Q: What does HSE06 give for Y₂SnS [R-3m, #166]?
A: The computed E_gap is 0.00 eV.